First-principles data

- tetragonal CsGe4Li12Na3O16 (I4/m): r²SCAN O 2p orbital occupancy per atom 5.2, centroid of the occupied O 2p PDOS (E_VBM = 0) -1.45 eV
- rhombohedral N8Na4NbPa3 (R-3m): r²SCAN Pa 6d orbital occupancy per atom 1.9, centroid of the occupied Pa 6d PDOS (E_VBM = 0) -3.03 eV, Pa 5f orbital occupancy per atom 1.6, centroid of the occupied Pa 5f PDOS (E_VBM = 0) -1.67 eV, Nb 4d orbital occupancy per atom 3.0, centroid of the occupied Nb 4d PDOS (E_VBM = 0) -3.08 eV
- triclinic O12Pb3Yb4 (P-1): r²SCAN Pb 6s orbital occupancy per atom 0.9, centroid of the occupied Pb 6s PDOS (E_VBM = 0) -7.26 eV, Pb 6p orbital occupancy per atom 0.9, centroid of the occupied Pb 6p PDOS (E_VBM = 0) -3.76 eV, Yb 5d orbital occupancy per atom 1.1, centroid of the occupied Yb 5d PDOS (E_VBM = 0) -3.05 eV
- tetragonal Cs2F2HgI2 (I4/mmm): r²SCAN+rVV10 Cs 5p orbital occupancy per atom 6.0, centroid of the occupied Cs 5p PDOS (E_VBM = 0) -6.42 eV, Hg 5d orbital occupancy per atom 10, centroid of the occupied Hg 5d PDOS (E_VBM = 0) -5.12 eV, I 5p orbital occupancy per atom 5.5, centroid of the occupied I 5p PDOS (E_VBM = 0) -0.85 eV
- cubic EuHg2In (Fm-3m): r²SCAN Eu 5d orbital occupancy per atom 2.2, Eu 5d-band center vs. EF (occupied states) -3.12 eV, Eu 4f orbital occupancy per atom 6.9, Eu 4f-band center vs. EF (occupied states) -0.51 eV, Hg 5d orbital occupancy per atom 9.9, Hg 5d-band center vs. EF (occupied states) -7.73 eV
- cubic CdHoNi4 (F-43m): r²SCAN Ho 5d orbital occupancy per atom 2.7, Ho 5d-band center vs. EF (occupied states) -2.67 eV, Ni 3d orbital occupancy per atom 8.9, Ni 3d-band center vs. EF (occupied states) -1.74 eV, Cd 4d orbital occupancy per atom 9.9, Cd 4d-band center vs. EF (occupied states) -9.14 eV
- orthorhombic FeNV3 (Cmcm): r²SCAN V 3d orbital occupancy per atom 3.8, V 3d-band center vs. EF (occupied states) -2.20 eV, Fe 3d orbital occupancy per atom 6.8, Fe 3d-band center vs. EF (occupied states) -2.53 eV, N 2p orbital occupancy per atom 4.1, N 2p-band center vs. EF (occupied states) -6.26 eV
- tetragonal In2MgNiRh4 (P4/mmm): r²SCAN Ni 3d orbital occupancy per atom 8.6, Ni 3d-band center vs. EF (occupied states) -2.36 eV, Rh 4d orbital occupancy per atom 8.5, Rh 4d-band center vs. EF (occupied states) -2.28 eV, In 5s orbital occupancy per atom 1.2, In 5s-band center vs. EF (occupied states) -6.45 eV
- orthorhombic trinickel boride (Ni3B) (Pnma): r²SCAN Ni 3d orbital occupancy per atom 8.8, Ni 3d-band center vs. EF (occupied states) -2.09 eV, B 2p orbital occupancy per atom 2.8, B 2p-band center vs. EF (occupied states) -4.87 eV
- CaGaAl2 (Pnma): r²SCAN Ga 4s orbital occupancy per atom 1.2, Ga 4s-band center vs. EF (occupied states) -6.45 eV, Ga 4p orbital occupancy per atom 2.8, Ga 4p-band center vs. EF (occupied states) -2.38 eV, Al 3p orbital occupancy per atom 2.3, Al 3p-band center vs. EF (occupied states) -2.94 eV
- monoclinic Cs4Se14Zr3 (C2/c): r²SCAN+rVV10 Cs 5p orbital occupancy per atom 6.0, centroid of the occupied Cs 5p PDOS (E_VBM = 0) -7.96 eV, Zr 4d orbital occupancy per atom 2.8, Se 4p orbital occupancy per atom 4.5, centroid of the occupied Se 4p PDOS (E_VBM = 0) -2.24 eV
- rhombohedral B2BaKO6Y (R3m): r²SCAN B 2p orbital occupancy per atom 1.0, centroid of the occupied B 2p PDOS (E_VBM = 0) -4.38 eV, O 2p orbital occupancy per atom 5.0, centroid of the occupied O 2p PDOS (E_VBM = 0) -2.72 eV